Formula, Space group, Theory, Result
triclinic Fe2Li3Mn4O12, P-1, r2SCAN, volume of the unit cell (42 atoms) 419.6 Å³
rhombohedral SrSiF6 (strontium silicofluoride), R-3, SevenNet-0 (machine-learned potential), "volume of the unit cell (hexagonal axes, Z = 3) 387.3 Å³; volume per atom 16.14 Å³"
trigonal Bi3SeTe2, P-3m1, PBE+D3(BJ), volume of the unit cell (12 atoms) 385.8 Å³
Nb2Ru, Fmmm, LDA, volume of the unit cell 191.4 Å³; number of atoms in the cell 12
trigonal BaF6Ta2, P-31m, PBEsol, volume of the unit cell (9 atoms) 132.2 Å³
Au2CdSiSe4, I-4, PBEsol, volume of the unit cell (16 atoms) 396.8 Å³
cubic CoGeSn, F-43m, r2SCAN-L, volume of the unit cell (12 atoms) 207.9 Å³
orthorhombic BiHLa2NO2SbTh2, Pmm2, r2SCAN, volume of the unit cell (10 atoms) 215.5 Å³